Calculated properties

Mg2AsN3 (Cmc21) | r²SCAN | cell volume (24 atoms): 287.3 Å³ | volume per atom: 11.97 Å³
NiMo3Al2B4 (No. 8) | SevenNet-l3i5 (machine-learned potential) | unit-cell volume: 216.3 Å³ | number of atoms in the cell: 20
Pb2NbSnO6 (No. 25) | GGA-PBEsol | conventional cell volume: 138.3 Å³ | number of formula units Z: 1 | volume per atom: 13.83 Å³
Gd2Te3 (gadolinium(III) telluride) (No. 62) | GGA-PBEsol | cell volume: 593.0 Å³ | number of formula units Z: 4
Ta4NiP (No. 124) | GGA-PBE | volume of the conventional unit cell: 187.9 Å³ | number of formula units Z: 2 | volume per atom: 15.66 Å³
TaS (tantalum monosulfide) (No. 129) | r2SCAN+rVV10 | volume of the conventional unit cell: 61.84 Å³ | number of formula units Z: 2 | volume per atom: 15.46 Å³
Ga6Al2In4As3Sb9 (Cm) | GGA-PBEsol | unit cell volume: 1392 Å³ | number of atoms in the cell: 48
Cu2ZnSnS4 (Aem2) | r²SCAN | unit cell volume (Z = 4): 641.7 Å³
Sc5In2N7 (No. 12) | GGA-PBEsol | unit-cell volume: 324.7 Å³ | number of formula units Z: 2 | volume per atom: 11.60 Å³
Rb2H2SSe (No. 6) | optB88-vdW | unit cell volume (Z = 1): 162.2 Å³
Rb4Ge(P2S6)2 (No. 15) | PBE0 | unit-cell volume: 2528 Å³ | number of atoms in the cell: 84
TaZr2Se4Te2 (No. 156) | r2SCAN+D3(BJ) | conventional cell volume: 242.0 Å³ | number of atoms in the cell: 9
GdSeI (No. 59) | r²SCAN | unit cell volume: 231.4 Å³ | number of atoms in the cell: 6 | volume per atom: 38.57 Å³
Ag5Zn2Al (No. 55) | r²SCAN | cell volume V (Z = 2): 257.9 Å³ | volume per atom: 16.12 Å³
half-Heusler ZrPtSn | r²SCAN | cell volume (Z = 4): 259.3 Å³
CaGe2 (P6/mmm) | r²SCAN | volume of the conventional unit cell: 69.98 Å³ | number of atoms in the cell: 3